Calculated properties

With r2SCAN+U, we obtain for tungsten oxide (W$_2$O$_5$) in Cm a unit-cell volume of 845.9 Å³ and a number of formula units Z of 6.
With DFT-HSE06, we obtain for the Sc-Zn-Al compound Sc$_2$ZnAl in Cmmm a unit-cell volume of 152.2 Å³ and a number of atoms in the cell of 8.
Calculations on GaScCu2Se4 in I-42m with HSEsol yield a unit-cell volume (Z = 2) of 360.2 Å³ and a volume per atom of 22.51 Å³.
Calculations on SrPdGeO$_5$ in C2/c with DFT-r2SCAN yield a unit-cell volume of 408.6 Å³ and a number of atoms in the cell of 32.
With r2SCAN+U, we obtain for Ni3MnCl8 in R-3m a unit-cell volume (hexagonal axes) of 789.8 Å³ and a number of formula units Z of 3.
Calculations on lanthanum rhodium silicide (LaRhSi$_3$) in I4mm with MACE-MPA-0 (machine-learned potential) yield a unit-cell volume (10 atoms) of 182.9 Å³.
With r2SCAN+D4, we obtain for rock-salt GeS in Fm-3m a unit-cell volume (8 atoms) of 154.8 Å³.
With OFR2, we obtain for the Ir-Pt-Cu compound IrPt$_2$Cu$_3$ in Pmmm a unit-cell volume (Z = 1) of 79.56 Å³.
Calculations on zinc telluride (ZnTe) with PBEsol+D3(BJ) yield a unit-cell volume of 214.4 Å³ and a number of atoms in the cell of 8.
With DFT-r2SCAN, we obtain for the Ca-Rh-Ag compound Ca$_2$Rh$_2$Ag in Immm a unit-cell volume (Z = 2) of 210.0 Å³.
With PET-OMat-S (machine-learned potential), we obtain for the Hf-Pd-Au compound Hf$_2$PdAu in Fm$\bar{3}$m a unit-cell volume (Z = 4) of 303.6 Å³.
Calculations on rhodium platinum boride (Rh$_5$PtB$_2$) in Pmn2$_1$ with DFT-r2SCAN yield a unit-cell volume of 194.1 Å³ and a number of atoms in the cell of 16.